Calculated properties

| Compound | Symmetry | Functional | Result |
|---|---|---|---|
| orthorhombic La3LuRu4Sn2 | No. 38 | PBEsol | cell volume 435.8 Å³; number of atoms in the cell 20; volume per atom 21.79 Å³ |
| In2Ga3N5 | R3m | GFN1-xTB (tight binding) | unit cell volume (hexagonal axes) 433.9 Å³; number of formula units Z 3; volume per atom 14.46 Å³ |
| AlGa4NAs4 | R3m | r2SCAN | cell volume (hexagonal axes) 604.6 Å³; number of atoms in the cell 30; volume per atom 20.15 Å³ |
| tetragonal Cu3Mg2CdP4 | No. 111 | RPBE | unit cell volume (Z = 1) 194.8 Å³; volume per atom 19.48 Å³ |
| tetragonal BiOCl | P4/nmm | r2SCAN+rVV10 | unit cell volume 111.4 Å³; number of formula units Z 2 |
| hexagonal Bi2GaInS6 | No. 187 | PBE | unit cell volume (10 atoms) 255.8 Å³ |
| hexagonal Pr3Ga3Ge2O10S3 | No. 190 | HSE06 | unit-cell volume (42 atoms) 656.9 Å³ |
| trigonal Sc2CF2 | No. 164 | rVV10 | cell volume V (Z = 1) 63.12 Å³ |
| monoclinic K7AgSi4O12 | No. 6 | r2SCAN | volume of the unit cell 388.3 Å³; number of atoms in the cell 24 |
| zinc-blende BeS | F-43m | rVV10 | unit-cell volume (Z = 4) 116.7 Å³ |
| trigonal BaIn6Br8 | No. 147 | r2SCAN+rVV10 | conventional cell volume 492.9 Å³; number of formula units Z 1 |
| rhombohedral Ga2InAl2N5 | No. 160 | MACE-MPA-0+D3(BJ) (machine-learned potential) | unit cell volume (hexagonal axes, 30 atoms) 287.8 Å³ |
| CaSiF6 | R-3 | r2SCAN0 | conventional cell volume (hexagonal axes, Z = 3) 333.6 Å³; volume per atom 13.90 Å³ |
| tetragonal RbAgBr2 | No. 129 | r2SCAN | cell volume 274.2 Å³; number of formula units Z 2 |
| rhombohedral Hf4Zr3Ti3Cu2 | No. 166 | r2SCAN | unit-cell volume (hexagonal axes, 36 atoms) 705.7 Å³; volume per atom 19.60 Å³ |
| monoclinic YNbO4 | No. 4 | PBE | cell volume V 147.3 Å³; number of formula units Z 2 |